Calculated properties

Pt₂Pd₃Co₄ in C2/m by EAM (force field) => cell volume V 237.4 Å³, number of atoms in the cell 18
ZnPbS₂ in Pmn2₁ by DFT-LDA (remark: doubtful: it relaxed to a cell whose proportions differ from the given one's by over 8%) => unit cell volume 181.8 Å³, number of atoms in the cell 8, volume per atom 22.73 Å³
Ga₂GeI₈ in C2/m by r2SCAN+rVV10 => unit cell volume 881.5 Å³, number of atoms in the cell 22
NiSrPN in P4/nmm by r2SCAN meta-GGA => volume of the conventional unit cell (8 atoms) 118.9 Å³
Sn₂Ge₃S₂Se₃ in R3m by DFT-LDA (remark: doubtful: it relaxed to a cell whose proportions differ from the given one's by over 8%) => unit cell volume (hexagonal axes) 663.1 Å³, number of formula units Z 3
SnGaPt₂ in P6̄m2 by r2SCAN meta-GGA => volume of the conventional unit cell 74.84 Å³, number of formula units Z 1
Si5O(PO4)6 in R-3 by HSE06 hybrid DFT => unit cell volume (hexagonal axes) 1307 Å³, number of formula units Z 3
rock-salt neptunium monophosphide by MACE-MPA-0 (machine-learned potential) => unit cell volume 176.8 Å³, number of formula units Z 4
Al₄InLu₃O₁₂ in R3 by SevenNet-l3i5 (machine-learned potential) => unit cell volume (hexagonal axes) 623.2 Å³, number of atoms in the cell 60
HfZr2Nb2N5 in I4mm by GGA-PBEsol => volume of the conventional unit cell 223.6 Å³, number of atoms in the cell 20
BaMgF₄ (barium magnesium fluoride) in R3̄m by GGA-PBE => conventional cell volume (hexagonal axes, 18 atoms) 278.1 Å³, volume per atom 15.45 Å³
CaGeF₆ in R3̄ by GGA-PBEsol (remark: doubtful: two programs disagree under PBEsol) => unit cell volume (hexagonal axes, Z = 3) 365.5 Å³